Sm8Bi [I4/mmm] by r2SCAN+rVV10 (remark: 4f moments left out; the magnetic order is undecided) => net moment 0.61 μB per formula unit
NaRa2Pt2 [R-3m, no. 166] by DFT (r2SCAN) => net magnetic moment 0.4 μB per formula unit
Th8Au9In7 [F-43m, no. 216] by DFT (r2SCAN) => total spin moment 0.00 μB/formula unit
Er2NiS [R-3m, no. 166] by DFT (r2SCAN) (remark: 4f moments left out) => net moment per formula unit 0.00 μB
La3MoAs5 [P63/mcm] by r2SCAN+rVV10 => magnetic moment 1.38 μB per formula unit
K2PtAs2 [Cmmm, no. 65] by optB86b-vdW => magnetic moment 0.00 μB/formula unit
Ba3Ta2CrO9 [P-3m1, no. 164] by OFR2 (remark: another spin order may be lower) => magnetic moment 2.00 μB per formula unit
Na2MgS2 [Ibam, no. 72] by r2SCANh => total magnetic moment 0.00 μB/formula unit
Cu2MoTe4 [I-42m, no. 121] by r2SCAN+rVV10 => magnetic moment 0.00 μB/formula unit
Ba2OSe [Pnma, no. 62] by r2SCAN+rVV10 => total spin moment 0.00 μB per formula unit
NaTaB2O6 [Cm, no. 8] by hybrid DFT (HSE06) => net magnetic moment per formula unit 0.00 μB
Sc3Ir3BeSi2 [P-62m] by DFT (r2SCAN) => total magnetic moment 0.00 μB per formula unit
PuNiSi3 [P2/m] by DFT (r2SCAN) => magnetic moment per formula unit 0.00 μB
Zr4Fe2IrRh [P4/mmm, no. 123] by N12 (remark: another spin order may be lower) => net magnetic moment per formula unit 1.80 μB
Mn3Pd3Pt2Ni2 [P4mm, no. 99] by DFT-LDA (remark: another spin order may be lower) => total magnetic moment 11.92 μB/formula unit
Tb2GeTe [R-3m, no. 166] by r2SCAN+rVV10 (remark: 4f moments left out) => total magnetic moment 0.00 μB/formula unit